First-principles data

Cu2In [Fd-3m, no. 227] / r2SCAN / lowest q = 0 optical phonon frequency ν_opt (minus sign if imaginary): 72.24 1/cm
SrB2Se4 [P2_1/c, no. 14] / HSE06 / calculated minimum vertical gap between the valence and conduction bands: 3.10 eV / calculated SOC-corrected band gap: 3.08 eV